Computed values

At the r2SCAN+rVV10 level, SmAgUO5 [P2_1/c] shows a volume of the conventional unit cell (64 atoms) of 922.2 Å³ and a volume per atom of 14.41 Å³.

According to r2SCAN, YSi2 (yttrium disilicide) [C2/m] has a volume of the conventional unit cell (Z = 4) of 264.2 Å³.

At the r2SCAN level, K2S2O5 [P21/m] shows a volume of the conventional unit cell of 316.0 Å³ and a number of formula units Z of 2.

At the PET-OMat-S (machine-learned potential) level, BaSiN2 [I-42d] shows a volume of the conventional unit cell of 237.4 Å³, a number of atoms in the cell of 16 and a volume per atom of 14.84 Å³.

According to r2SCAN, PbGe(BO3)2 [R-3] has a volume of the conventional unit cell (hexagonal axes) of 330.9 Å³, a number of formula units Z of 3 and a volume per atom of 11.03 Å³.

At the PBEsol level, fluorite-type silicon(IV) oxide [Fm-3m] shows a volume of the conventional unit cell (12 atoms) of 94.02 Å³.

At the r2SCAN level, Ag2CaO4 [I4_1/a] shows a volume of the conventional unit cell (28 atoms) of 354.6 Å³ and a volume per atom of 12.67 Å³.

At the r2SCAN+rVV10 level, Cs4Si5P4S6 [I-4] shows a volume of the conventional unit cell of 1055 Å³ and a number of atoms in the cell of 38.

According to r2SCAN, K2ZnSiTe4 [C222] has a volume of the conventional unit cell (Z = 2) of 519.0 Å³.

According to PET-OMat-S (machine-learned potential), LiAlC [F-43m] has a volume of the conventional unit cell of 119.1 Å³, a number of formula units Z of 4 and a volume per atom of 9.923 Å³.

According to SevenNet-0 (machine-learned potential), Ru9Rh [P-6m2] has a volume of the conventional unit cell of 139.9 Å³ and a number of atoms in the cell of 10.

At the PET-OMat-S (machine-learned potential) level, MoPd3 [I4/mmm] shows a volume of the conventional unit cell (Z = 2) of 120.6 Å³ and a volume per atom of 15.08 Å³.

At the rev-vdW-DF2 level, SnGeTe3 [P-31m] shows a volume of the conventional unit cell (10 atoms) of 316.3 Å³ and a volume per atom of 31.63 Å³.

According to r2SCAN, half-Heusler MgNiSb [F-43m] has a volume of the conventional unit cell (Z = 4) of 219.6 Å³.

At the HSE06 level, SrMoO4 (strontium molybdate(VI)) [I4_1/amd] shows a volume of the conventional unit cell of 405.7 Å³ and a number of formula units Z of 4.

At the LAK level, B19 VPt [Pmma] shows a volume of the conventional unit cell (Z = 2) of 57.80 Å³.